{"formula": "GdAuIn(10-10) surface", "sg": "P-62m", "case": "terminated by Gd over Au", "xc": "r²SCAN", "E_surf [J/m^2]": 1.29}
{"formula": "FeAl5Cd", "sg": "Ama2", "xc": "PBEsol+DMFT", "largest long-lived d-shell local moment in the paramagnetic state [μB]": 0.105, "maximum short-time (τ = 0) d-shell moment [μB]": 1.652, "m*/m_band": 1.144}
{"formula": "Sc3Pd4Cu", "sg": "R-3m", "xc": "r²SCAN", "average Bader volume of Sc [Å3]": 10.3, "average Bader volume of Pd [Å3]": 21.9, "average Bader volume of Cu [Å3]": 14.3}
{"formula": "ordered Cs1.5Na0.5NpS3", "sg": "C2/m", "xc": "r²SCAN+rVV10", "formation enthalpy [eV/atom]": -1.75}